amorphous C83Si17 at 2.318 g/cm³; r2SCAN+rVV10 (remark: a learned potential made the glass); vibrational entropy at 300 K: 0.995 k_B per atom; zero-point energy: 138 meV/atom
Ni2AlSi [P6_3/mmc, hexagonal]; DFT-r2SCAN; energy above hull: 0.0 meV/atom; cohesive energy: 4.98 eV/atom; states at Fermi level: 0.27 per eV per atom; unenhanced Sommerfeld coefficient: 2.52 mJ/(mol K²); density: 5.97 g/cm³
Y3Ag3SbS8 [R-3m, rhombohedral]; DFT-r2SCAN; energy above hull: 56 meV/atom; cohesive energy: 4.39 eV/atom; states at Fermi level: 0.16 per eV per atom; unenhanced Sommerfeld coefficient: 5.7 mJ/(mol K²); density: 4.73 g/cm³; formation energy with spin-orbit coupling: -1.248 eV/atom
TiPt6Ge6 [P6/mmm, hexagonal]; PBEsol+DMFT; electronic heat capacity coefficient γ: 30.29 mJ/(mol K²)
fcc Ir [Fm-3m]; DFT-r2SCAN; London penetration depth: 22 nm; coherence length: 1400 nm; Sommerfeld coefficient with phonon enhancement: 2.9 mJ/(K² mol of formula units); states of both spins at Fermi level: 0.86 per eV per atom; plasma energy: 10.8 eV; root mean square Fermi speed: 0.86 ×10⁶ m/s; vs measured: Sommerfeld coefficient = 3.14 mJ/(mol K²)
Ba3Y2ReO9 [P-3m1]; DFT-r2SCAN; energy above hull: 6 meV/atom; cohesive energy: 6.23 eV/atom; states at Fermi level: 0.14 per eV per atom; unenhanced Sommerfeld coefficient: 4.8 mJ/(mol K²); density: 6.60 g/cm³; formation energy with spin-orbit coupling: -3.065 eV/atom
Sc5Si2Sb2 [Cmce, orthorhombic]; DFT-r2SCAN; energy above hull: 0.0 meV/atom; cohesive energy: 4.82 eV/atom; states at Fermi level: 0.72 per eV per atom; unenhanced Sommerfeld coefficient: 15.30 mJ/(mol K²); density: 4.50 g/cm³; formation energy with spin-orbit coupling: -0.982 eV/atom
Pd6SnBi [P4/mmm, tetragonal]; DFT-r2SCAN; energy above hull: 10 meV/atom; cohesive energy: 4.13 eV/atom; states at Fermi level: 0.38 per eV per atom; unenhanced Sommerfeld coefficient: 7.20 mJ/(mol K²); density: 12.05 g/cm³; formation energy with spin-orbit coupling: -0.330 eV/atom